When Cs2Cd2S3 in C2/m, no. 12 is calculated with r2SCAN+rVV10 shifted to the HSE06 gap, the calculated absorption onset energy minus bandgap is 0.17 eV, the photon energy hν at the 10 per micron onset of direct absorption is 3.64 eV, the optical absorption coefficient for vertical transitions at a wavelength of 589 nm is 0.00 per μm and the photovoltaic efficiency limit of a 0.5 μm film from direct optical transitions is 9.7 %.
We ran r2SCAN shifted to the HSE06 gap + SOC on AgIn2SbTe2 in Cmc21, no. 36 and found that its calculated absorption onset energy minus bandgap is 0.06 eV, its photon energy hν at the 10 per micron onset of direct absorption is 1.45 eV, its optical absorption coefficient for vertical transitions at a wavelength of 589 nm is 24 per μm and its photovoltaic efficiency limit of a 0.5 μm film from direct optical transitions is 9.1 %.
We ran r2SCAN+U shifted to the HSE06 gap on CeMnPuO6 in P42nm, no. 102 and found that its calculated absorption onset energy minus bandgap is 0.39 eV, its photon energy hν at the 10 per micron onset of direct absorption is 3.07 eV, its optical absorption coefficient for vertical transitions at a wavelength of 589 nm is 0.00 per μm and its photovoltaic efficiency limit of a 0.5 μm film from direct optical transitions is 11.5 %.
When Dy2TmN3 in P-3m1, no. 164 is calculated with r2SCAN shifted to the HSE06 gap (remark: 4f levels left out), the calculated absorption onset energy minus bandgap is 0.46 eV, the photon energy hν at the 10 per micron onset of direct absorption is 1.43 eV, the optical absorption coefficient for vertical transitions at a wavelength of 589 nm is 21 per μm and the photovoltaic efficiency limit of a 0.5 μm film from direct optical transitions is 18.8 %.
We ran r2SCAN+rVV10 shifted to the HSE06 gap on Tl2ReI2Br4 in C2/m, no. 12 and found that its calculated absorption onset energy minus bandgap is 0.34 eV, its photon energy hν at the 10 per micron onset of direct absorption is 2.67 eV, its optical absorption coefficient for vertical transitions at a wavelength of 589 nm is 0.00 per μm and its photovoltaic efficiency limit of a 0.5 μm film from direct optical transitions is 10.1 %.
We ran r2SCAN shifted to the HSE06 gap on CeB12H12 in P31c, no. 159 and found that its calculated absorption onset energy minus bandgap is 0.02 eV, its photon energy hν at the 10 per micron onset of direct absorption is 1.15 eV, its optical absorption coefficient for vertical transitions at a wavelength of 589 nm is 6.1 per μm and its photovoltaic efficiency limit of a 0.5 μm film from direct optical transitions is 31.9 %.
We ran r2SCAN+rVV10 shifted to the HSE06 gap on GaSe2 in P-1, no. 2 and found that its calculated absorption onset energy minus bandgap is 0.11 eV, its photon energy hν at the 10 per micron onset of direct absorption is 3.15 eV, its optical absorption coefficient for vertical transitions at a wavelength of 589 nm is 2.5 per μm and its photovoltaic efficiency limit of a 0.5 μm film from direct optical transitions is 24.9 %.
When CdZnTe2 in P-4m2, no. 115 is calculated with r2SCAN+rVV10 shifted to the HSE06 gap, the calculated absorption onset energy minus bandgap is 0.06 eV, the photon energy hν at the 10 per micron onset of direct absorption is 3.01 eV, the optical absorption coefficient for vertical transitions at a wavelength of 589 nm is 3.0 per μm and the photovoltaic efficiency limit of a 0.5 μm film from direct optical transitions is 24.1 %.
We ran r2SCAN+rVV10 shifted to the HSE06 gap on GeI2 in P63mc, no. 186 and found that its calculated absorption onset energy minus bandgap is 0.23 eV, its photon energy hν at the 10 per micron onset of direct absorption is 3.06 eV, its optical absorption coefficient for vertical transitions at a wavelength of 589 nm is 0.00 per μm and its photovoltaic efficiency limit of a 0.5 μm film from direct optical transitions is 7.4 %.
When NbI3 in C2/m, no. 12 is calculated with r2SCAN+rVV10 shifted to the HSE06 gap, the calculated absorption onset energy minus bandgap is 0.01 eV, the photon energy hν at the 10 per micron onset of direct absorption is 1.35 eV and the photovoltaic efficiency limit of a 0.5 μm film from direct optical transitions is 30.9 %.
When TaMoO4 in Cmmm, no. 65 is calculated with r2SCAN+U shifted to the HSE06 gap, the calculated absorption onset energy minus bandgap is 0.98 eV, the photon energy hν at the 10 per micron onset of direct absorption is 3.10 eV, the optical absorption coefficient for vertical transitions at a wavelength of 589 nm is 0.18 per μm and the photovoltaic efficiency limit of a 0.5 μm film from direct optical transitions is 8.1 %.
When Co3NbO8 in P1, no. 1 is calculated with r2SCAN+U shifted to the HSE06 gap, the calculated absorption onset energy minus bandgap is 0.06 eV, the photon energy hν at the 10 per micron onset of direct absorption is 2.64 eV, the optical absorption coefficient for vertical transitions at a wavelength of 589 nm is 0.00 per μm and the photovoltaic efficiency limit of a 0.5 μm film from direct optical transitions is 15.6 %.